{"compound": "Mg3ZnS4", "space_group": "I-42m", "method": "r2SCAN+rVV10", "conventional cell volume [Å³]": 347.2, "number of formula units Z": 2}
{"compound": "Zr4SSe7", "space_group": "No. 156", "method": "rVV10", "conventional cell volume [Å³]": 307.9, "number of atoms in the cell": 12}
{"compound": "Mg2Sc2MoWO8", "space_group": "No. 12", "method": "r2SCAN+D3(BJ)", "remark": "not the ground state; doubtful: the cells may be in different spin or electronic states, so their differences needn't come from the stated change", "conventional cell volume [Å³]": 322.8, "number of formula units Z": 2}
{"compound": "δ′-NbN", "space_group": "P63/mmc", "method": "PBE", "conventional cell volume (Z = 2) [Å³]": 42.99}
{"compound": "IrPt4", "space_group": "I4/m", "method": "HSE06", "conventional cell volume (10 atoms) [Å³]": 148.9, "volume per atom [Å³]": 14.89}
{"compound": "Rb2CeBr8", "space_group": "No. 12", "method": "r2SCAN+rVV10", "conventional cell volume (22 atoms) [Å³]": 887.3}
{"compound": "ThMnCoGe2", "space_group": "No. 129", "method": "r2SCAN", "conventional cell volume [Å³]": 176.6, "number of atoms in the cell": 10}
{"compound": "Cs4Cu2PSb", "space_group": "No. 38", "method": "PET-OMat-S (machine-learned potential)", "conventional cell volume [Å³]": 601.3, "number of formula units Z": 2, "volume per atom [Å³]": 37.58}
{"compound": "C30H28N2O4S4", "space_group": "No. 2", "method": "r2SCAN+rVV10", "conventional cell volume (68 atoms) [Å³]": 666.4}
{"compound": "Cs4Ga2(NH2)(OH)2F7", "space_group": "P1", "method": "HSE06", "conventional cell volume [Å³]": 350.6, "number of atoms in the cell": 20, "volume per atom [Å³]": 17.53}
{"compound": "CoPdO2 delafossite", "method": "r2SCAN", "conventional cell volume (hexagonal axes, 12 atoms) [Å³]": 122.9}
{"compound": "ScZrCoRh", "space_group": "F-43m", "method": "r2SCAN", "conventional cell volume [Å³]": 268.0, "number of atoms in the cell": 16, "volume per atom [Å³]": 16.75}
{"compound": "MgTaZn", "space_group": "No. 129", "method": "r2SCAN", "conventional cell volume (6 atoms) [Å³]": 104.4, "volume per atom [Å³]": 17.40}
{"compound": "AuSn3As", "space_group": "No. 12", "method": "r2SCAN+rVV10", "conventional cell volume [Å³]": 554.0, "number of atoms in the cell": 20}
{"compound": "Mg3CdS4", "space_group": "No. 115", "method": "r2SCAN", "conventional cell volume [Å³]": 186.7, "number of atoms in the cell": 8, "volume per atom [Å³]": 23.33}
{"compound": "Mg8Pd2In", "space_group": "No. 12", "method": "r2SCAN", "conventional cell volume [Å³]": 436.0, "number of formula units Z": 2}